Q: What does optB88-vdW give for GaInPSb (space group R3m)?
A: The unit cell volume (hexagonal axes) is 342.9 Å³ and the number of formula units Z is 3.

Q: What does DFT (PBEsol) give for Nb16CuPt (space group Cmmm)?
A: The conventional cell volume is 613.8 Å³, the number of atoms in the cell is 36 and the volume per atom is 17.05 Å³.

Task: estimate the DFT (r2SCAN) result for SnAg6Sb (space group Pmm2).
Answer: volume of the unit cell (Z = 1) 153.0 Å³ and volume per atom 19.13 Å³

Task: estimate the r2SCAN+rVV10 result for Nd7B8C8TeSeS3 (space group Aea2).
Answer: volume of the unit cell (Z = 4) 1689 Å³ and volume per atom 15.08 Å³

Task: estimate the EAM (force field) result for D03 CoFe3 (space group Fm-3m).
Answer: unit cell volume 184.9 Å³ and number of atoms in the cell 16

Q: What does r2SCAN+rVV10 give for Rb4AuS (space group P4/nmm)?
A: The unit cell volume (Z = 2) is 686.5 Å³.

Q: What does DFT (PBEsol) give for Ni2GeS4 (space group Fd-3m)?
A: The cell volume V (56 atoms) is 912.8 Å³.

Task: estimate the DFT (PBEsol) result for kotulskite (palladium monotelluride) (space group P63/mmc).
Answer: volume of the conventional unit cell 84.04 Å³ and number of atoms in the cell 4